Simulation summary

With HSE06 hybrid DFT, we obtain for In5ScN6 (space group P31m) a computed band gap Eg of 1.66 eV.
With HSE06 hybrid DFT, we obtain for MnScAlS4 (space group Imma) a computed band gap Eg of 1.28 eV.